Computed values

[MS2] cubic CaHe2SnF6 (Fm-3m): computed Eg^dir = 6.645 eV
[HSE06] rhombohedral Pb3CdTe4 (R-3m): computed Eg^dir = 1.195 eV, directionally averaged hole effective mass (harmonic mean) = 0.242 m0
[r2SCAN+rVV10] orthorhombic Ga3AlP2Sb2 (Cmm2), uniaxial strain ∥ [001]: +4.5%: computed Eg^dir = 0.483 eV
[HSEsol] monoclinic Pb5Te2I6 (C2/m): computed Eg^dir = 1.887 eV
[HSE06] monoclinic Li2NaInI4 (P2/m): computed Eg^dir = 3.352 eV
[rVV10] trigonal IrSF (P3m1), external pressure of 4 GPa: computed Eg^dir = 1.802 eV
[SCAN] orthorhombic PbSnTeSe (Pmm2), uniaxial strain ∥ [100]: -1.5% (remark: doubtful: the gap is so narrow that the bands may be crossed or inverted): computed Eg^dir = 0.088 eV
[vdW-DF2] rhombohedral Al2B3N5 (R3m), external pressure of 5 GPa: computed Eg^dir = 4.412 eV